Simulation summary

formula, space group, case, functional, remark, result
InSiSe₃, "P3̄1m, no. 162", -, r2SCAN + SOC, -, "intrinsic charge-carrier density (n_i, 900 K) 2.6e+16 cm^-3"
In₂CaF₈, "C2/m, no. 12", -, r2SCAN, -, bulk modulus B_0 68 GPa
Pt₂MgP, "Pnma, no. 62", -, r2SCAN, -, shortest Pt–P bond length 2.32 Å; shortest Mg–Pt bond length 2.78 Å
Sn3S4, C2/m, holes, r2SCAN + SOC, "The undoped crystal's own electrons and holes change the coefficient by 10 μV/K or more up to 10¹⁸ per cm³ at 600 K and up to 10¹⁹ at 900 K, and the second set's often at heavier doping and lower temperature too. Those values, of which some even have their sign reversed, hang on the gap, and on giving electrons and holes the same relaxation time. r2SCAN usually makes a gap too narrow. HSE06 gives these bands a gap of 0.73 eV", peak τ-scaled power factor σS²/τ at room temperature under the constraint abs(S) ≥ 100 μV K⁻¹ 4.0 ×10¹⁰ W/(m K² s); peak τ-scaled power factor σS²/τ at 600 K under the constraint abs(S) ≥ 100 μV K⁻¹ 23 ×10¹⁰ W/(m K² s)